Mo$_{2}$O$_{7}$Y$_{2}$ pyrochlore ((001) in-plane biaxial strain of +2%, no out-of-plane cell relaxation) was studied in PBEsol+DMFT, where its electronic specific-heat coefficient γ equals 88.14 mJ/(mol K²).

Within PBEsol+DMFT, ruthenium aluminide (RuAl) (P4$_{2}$/mmc) is found to have an electronic specific-heat coefficient γ of 6.136 mJ/(mol K²).

Within PBEsol+DMFT, the Ti-Co-Cu compound Ti$_{3}$Co$_{2}$Cu (P$\bar{3}$m1) is found to have an electronic specific-heat coefficient γ of 27.354 mJ/(mol K²).

Within PBEsol+DMFT, LuNNiSi (P4/nmm) is found to have an electronic specific-heat coefficient γ of 4.160 mJ/(mol K²).

the Pt-Ni compound PtNi$_{7}$ (P$\bar{6}$m2) ((0001)-plane biaxial strain: +2.4%) was studied in PBEsol+DMFT, where its electronic specific-heat coefficient γ equals 154.24 mJ/(mol K²).

The (010) face of La-Co-Ni compound La$_{3}$Co$_{2}$Ni$_{4}$ (C2/m) (d$_{slab}$ = 4.0 Å) was studied in PBEsol+DMFT, where its electronic specific-heat coefficient γ equals 116.10 mJ/(mol K²).

Within PBEsol+DMFT, calcium iron nickel silicide (CaFeNiSi$_{2}$) (I$\bar{4}$m2) ((001)-plane biaxial strain: -2%) is found to have an electronic specific-heat coefficient γ of 6.105 mJ/(mol K²).

the Sc-Rh-In-Al compound Sc$_{2}$Rh$_{4}$InAl (P4/mmm) was studied in PBEsol+DMFT, where its electronic specific-heat coefficient γ equals 3.752 mJ/(mol K²).